First-principles data

## Sc3SnN2 (space group P6_3/mmc), start: r²SCAN
G0W0 from r2SCAN results
Fermi-level renormalisation factor Z from single-shot GW on r²SCAN: 0.71
band narrowing at EF from r2SCAN to G0W0: -7 %
G0W0 occupied bandwidth (r2SCAN starting point): 10.98 eV